Computed values

Crystal  Symmetry  Theory  Result
cubic SrZrO₃  Pm-3m, cubic  SevenNet-l3i5+D3(BJ) (machine-learned potential)  conventional cell volume 72.76 Å³; number of atoms in the cell 5
tetragonal ordered SrHf₀.₅Ti₀.₅O₃  P4/mmm, tetragonal  PET-OMAD-S (machine-learned potential)  unit cell volume 127.5 Å³; number of atoms in the cell 10; volume per atom 12.75 Å³